First-principles data

Compound, Symmetry, System, Method, Remark, Result
Mn2Ag4GaSn, "R-3m, rhombohedral", -, WC, -, mean density of states in a window of roughly ±0.2 eV centred on EF 0.327 states/eV per atom; spin polarisation of the electronic states near the Fermi level -20.01 %; largest single-site spin moment (m_max) 4.051 μB
NiAl, "P4/mmm, tetragonal", on the lattice of TiAl, vdW-DF, -, mean density of states in a window of roughly ±0.2 eV centred on EF 0.703 states/eV per atom; avg. Fermi velocity vF 4.388 10⁵ m/s; largest single-site spin moment (m_max) 0.000 μB
CuRu3, P4/mmm, on the lattice of CuAl3, DFT (PBE), -, mean density of states in a window of roughly ±0.2 eV centred on EF 1.532 states/eV per atom; avg. Fermi velocity vF 3.245 10⁵ m/s
NbVN2, P3m1, +0.5% biaxial strain in the (0001) plane, WC, -, mean density of states in a window of roughly ±0.2 eV centred on EF 0.399 states/eV per atom
CrB-type CaSi, "Cmcm, orthorhombic", -, DFT-LDA, -, mean density of states in a window of roughly ±0.2 eV centred on EF 0.458 states/eV per atom
AuZnAs, F-43m, -, DFT (PBEsol), -, mean density of states in a window of roughly ±0.2 eV centred on EF 0.259 states/eV per atom; avg. Fermi velocity vF 7.677 10⁵ m/s
RuMo, P-3m1, on the lattice of RuIr, DFT (PBEsol), -, "mean density of states in a window of roughly ±0.2 eV centred on EF 0.874 states/eV per atom; avg. Fermi velocity vF 4.545 10⁵ m/s; polarization-averaged intraband plasma energy 6.897 eV; in-plane Drude plasma frequency 7.490 eV; intraband plasma frequency ωp (E ∥ c) 5.521 eV; bulk resistivity × MFP, directional mean 6.052 10⁻¹⁶ Ω m²"
TaGeSi, P3212, "(0001) surface, 8.9 Å film", DFT (PBEsol), -, mean density of states in a window of roughly ±0.2 eV centred on EF 0.707 states/eV per atom
cubic ReO3, -, at 20 GPa, DFT (PBEsol), doubtful, mean density of states in a window of roughly ±0.2 eV centred on EF 0.198 states/eV per atom
Ti2TaNbRu4, "Pmmm, orthorhombic", -, DFT (PBE), -, mean density of states in a window of roughly ±0.2 eV centred on EF 0.799 states/eV per atom; shear modulus (VRH average) 79.26 GPa; E_VRH 213.1 GPa
Ti2NbMoN4, "Cmmm, orthorhombic", -, r2SCAN meta-GGA, -, mean density of states in a window of roughly ±0.2 eV centred on EF 0.468 states/eV per atom
NbTiN2, "P4/nmm, tetragonal", on the lattice of HfTiN2, DFT-LDA, -, mean density of states in a window of roughly ±0.2 eV centred on EF 0.472 states/eV per atom
Ti3V2N5, Immm, -0.5% uniaxial strain along [100], r2SCAN meta-GGA, -, mean density of states in a window of roughly ±0.2 eV centred on EF 0.631 states/eV per atom; strain energy 0.365 meV per atom; axial stress under uniaxial loading (tensile positive) -2.270 GPa
TiMo2, "I4/mmm, tetragonal", -, r2SCAN+rVV10, -, mean density of states in a window of roughly ±0.2 eV centred on EF 0.762 states/eV per atom; avg. Fermi velocity vF 4.896 10⁵ m/s
rhombohedral Sb, -, "+1% uniaxial strain along [1-100], other dimensions held", LDA (VWN), doubtful, mean density of states in a window of roughly ±0.2 eV centred on EF 0.072 states/eV per atom
CaZn2Sb2, "P-3m1, trigonal", -, DFT-LDA, -, mean density of states in a window of roughly ±0.2 eV centred on EF 0.046 states/eV per atom